First-principles data

r2SCAN predicts that Cu2SnSeTe2 (space group Cmc21) (on the lattice of Cu2GeSeTe2) has an average nearest-neighbor distance of 2.446 Å and an average distance from the Sn site to its 4 nearest neighbors of 2.673 Å. r2SCAN gives Si49H29N22 glass (2.211 g/cm3) (remark: a learned potential made the glass) a static relative permittivity of 9.228. a dielectric-dependent hybrid+SOC predicts that PbTiO3/LaGaO3 on PbTiO3(001) (remark: this method failed a lab check: barrier for electrons) has a barrier height for electrons going from PbTiO3 to LaGaO3 of 2.02 eV. r2SCAN gives NiPd14Te (space group Amm2) a worst-axis resistivity scaling figure of merit ρ_0 × λ of 20.3 ×10⁻¹⁶ Ω m² and a transport spin polarization of -4 %. HSE06 gives a Sn-for-Sb substitution in stibnite antimony trisulfide (Wyckoff site 4c, atomic coordinates 0.35, 0.25, 0.96) a transition level (+1/-1) above E_v of 0.69 eV and a transition level (+1/-1) below E_c of 1.15 eV. r2SCAN+SOC gives electrons in brookite TiO2 (space group Pbca) a S at carrier concentration 1e+18 cm⁻³ and T = 900 K of -722 μV/K, a S at carrier concentration 1e+19 cm⁻³ and T = 900 K of -523 μV/K, a S at carrier concentration 1e+20 cm⁻³ and T = 900 K of -326 μV/K and a S at carrier concentration 1e+21 cm⁻³ and T = 900 K of -141 μV/K. r2SCAN+rVV10 predicts that Sn6P2Se3S (space group C2/m) has an elastic stiffness C44 of 48.5 GPa, an elastic stiffness C55 of 26.1 GPa, an elastic stiffness C66 of 19.3 GPa, an elastic stiffness C15 of 13.3 GPa, an elastic stiffness C25 of -10.2 GPa and an elastic stiffness C35 of -9.1 GPa. r2SCAN+rVV10 gives rhombohedral cesium germanium chloride (space group R3m) a calculated E_g of the non-polar reference phase of 0.85 eV. r2SCAN gives RbScPb (space group P4/nmm) an E above hull of 15 meV per atom, a crystal binding energy relative to isolated atoms of 2.93 eV/atom, a mass density of 4.94 g/cm^3 and a formation enthalpy with spin-orbit coupling of -0.420 eV/atom. HSE06 gives CsRbAgAs (space group P21/m) a calculated energy gap of 1.7 eV. r2SCAN+SOC gives Hg2CdZnS4 (space group I-42m) a spin-splitting energy ΔE (VB) of 3 meV, a linear-in-k valence-band spin-splitting parameter of 0.22 eV Å, a conduction-band spin splitting Δ_c of 0.00 meV and a spin-splitting parameter α of the conduction band of 0.07 eV Å. r2SCAN with HSE06 band edges predicts that N on S's site in TlTaS3 (space group Pnma) (site 4c at 0.48 0.25 0.1, in the growth that favours it most) (remark: further charges may be stable) has a defect formation energy of the +1 charge state for E_F at the valence band edge of 2.51 eV, a defect formation energy of the 0 charge state for E_F at the valence band edge of 2.19 eV and a defect formation energy of the -1 charge state for E_F at the valence band edge of 2.25 eV. r2SCAN shifted to the HSE06 gap predicts that Na3LiZn2H8 (space group P-3m1) has a lowest photon energy with direct absorption coefficient α_dir ≥ 1 μm⁻¹ of 5.49 eV, a calculated onset–gap separation (E_onset − E_gap) of 0.43 eV, a lowest photon energy with direct absorption coefficient α_dir ≥ 10 μm⁻¹ of 5.64 eV, a direct contribution to the absorption coefficient at 589 nm of 0.00 per μm and a maximum theoretical PV efficiency for a 0.5-micrometer-thick absorber (direct absorption only) of 0.0 %. r2SCAN predicts that o-zirconium(IV) nitride has a r2SCAN phonon thermal conductivity in the a direction at 300 K from Boltzmann transport theory of 3.04 W/(m·K), a lattice thermal cond. κ_latt ∥ b (T = 300 K, r2SCAN, Boltzmann eq.) of 8.06 W/(m·K), a c-axis phonon thermal conductivity κ_ph at T = 300 K (Boltzmann transport equation, r²SCAN meta-GGA) of 3.66 W/(m·K), a phonon MFP at 50% of cumulative κ_L at 300 K from the Boltzmann transport equation with r2SCAN of 10.6 nm, a κ_L (avg., isotopically pure, 300 K, r2SCAN-BTE) of 5.00 W/(m·K) and a fractional four-phonon contribution to the inverse lifetime of heat-carrying phonons at 300 K from Boltzmann transport theory at the r2SCAN level of 7.6 %. PBEsol gives magnesium orthosilicate (space group Fd-3m) ([111] axis strained uniaxially by -3%) a lowest Γ-point phonon frequency excluding acoustic modes (imaginary reported as negative) of 201.3 cm⁻¹, a directionally averaged lattice thermal conductivity κ_L at 300 K of 35.42 W/(m·K), a phonon thermal conductivity κ_ph in the plane normal to c at 300 K of 34.74 W/(m·K), a lattice contribution to the c-axis thermal conductivity at 300 K of 36.80 W/(m·K) and a κ_l,avg (300 K, no isotope scattering) of 36.56 W/(m·K). Measurements on unstrained Mg2SiO4 (forsterite, Pnma) find a thermal conductivity of 3.3 W/(m K) (ceramic) and a thermal conductivity of 4.8 W/(m K) (298 K, average of literature measurements, mostly 20-35 C). r2SCAN+rVV10 predicts that La6As2TeSe3 (space group C2/m) has a La 5d PDOS at E_F (states/eV/La atom) of 0.62, a La 4f PDOS at E_F (states/eV/La atom) of 0.13, an As 4s PDOS at E_F (states/eV/As atom) of 0.001, an As 4p PDOS at E_F (states/eV/As atom) of 0.070, a Te 5s PDOS at E_F (states/eV/Te atom) of 0.002 and a Te 5p PDOS at E_F (states/eV/Te atom) of 0.057. r2SCAN gives the (100) face of Hf3GeO8 (space group P-43m) (terminated by 2 O over HfGe, from the bulk band edges) a surface ionization potential of 8.0 eV. GW (G₀W₀@HSE06) gives barium platinate (space group P63mc) a calculated energy gap of 4.6 eV. MS0 gives Fe2As2N3Br3 (space group P1) (fixed Fe2P2N3Br3 cell) a calculated direct band gap of 1.115 eV. r2SCAN+U+rVV10 gives TlAgFeBr4 (space group I-4) an opposite-spin valence band edge below the VBM of 0.06 eV and an absolute difference between majority- and minority-spin CBM energies of 1.11 eV. r2SCAN predicts that Rh3S8 (space group P21/c) has an average QTAIM atomic volume of Rh of 14.2 Å^3 and an average QTAIM atomic volume of S of 17.7 Å^3. r2SCAN+U gives Sc3MoO7 (space group C2221) an E above hull of 78 meV per atom and a mass density of 4.54 g/cm^3. r2SCAN predicts that Zr6AlSb2 (space group P-62m) has an absorptive part of the interband relative permittivity at 0.5 eV of 32, an absorptive part of the interband relative permittivity at 0.75 eV of 35, an absorptive part of the interband relative permittivity at 1 eV of 32, an absorptive part of the interband relative permittivity at 1.25 eV of 36, an absorptive part of the interband relative permittivity at 1.5 eV of 35 and an absorptive part of the interband relative permittivity at 2 eV of 19. BEEF-vdW predicts that a Cd-for-Sn substitution (5-fold site) in Ba2Ag4InSn3 (space group C222) (1 out of 9) has a DOS within ~0.4 eV of E_F of 0.510 states/eV per atom. r2SCAN predicts that Ni2RhInB (space group P4/mmm) has a real part of the dielectric function at 633 nm of -0.97 and an imaginary dielectric function ε_2(633 nm) of 15. r2SCAN+rVV10 gives C6H6ClN3O2 (space group Pc) a N 2p PDOS per atom integrated over occupied states of 3.8, a band center ε_2p − E_VBM of occupied N states of -4.27 eV, a Cl 3p PDOS per atom integrated over occupied states of 5.0 and a band center ε_3p − E_VBM of occupied Cl states of -2.82 eV. r2SCAN predicts that the (001) face of Sc2GeO5 (space group C2/c) (terminated by a half-occupied layer of Sc over O, O, 2 O, Sc, GeO, GeO, Sc, 2 O, O, O and 2 Sc) has a surface energy of 1.3 J m⁻². r2SCAN predicts that Ba2YInO5 (space group Cmc21) (at 300 K) has an intragrain lattice thermal conductivity along a for a grain size of 100 nm of 3.2 W/(m·K), a lattice contribution to the thermal conductivity along b within one grain of size 100 nm of 1.4 W/(m·K) and a phonon thermal conductivity in the c direction inside one 100 nm grain of 1.2 W/(m·K). r2SCAN gives Pd7PtCu4 (space group P-1) a volume per atom of 14 Å³/atom. r2SCAN gives Rh7As5Se11 (space group R3) a formation energy of -0.6 eV/atom. r2SCAN+rVV10 gives C8H4N2 (space group P21/c) an elastic stiffness C11 of 16.3 GPa, an elastic stiffness C12 of 13.5 GPa, an elastic stiffness C13 of 8.2 GPa, an elastic stiffness C22 of 34.9 GPa, an elastic stiffness C23 of 9.0 GPa and an elastic stiffness C33 of 16.1 GPa. r2SCAN gives ScMg3Pt12 (space group P4/mmm) (remark: metallic, and in good metals electrons carry most of the heat) a Pugh's ductility index (B/G) of 2.32, a longitudinal elastic wave velocity (v_l) of 4.44 km/s, a transverse elastic wave velocity v_t of 2.32 km/s, an average sound velocity of 2.60 km/s, a Θ_D of 312 K and a glass limit of κ_lat of 0.82 W/(m·K).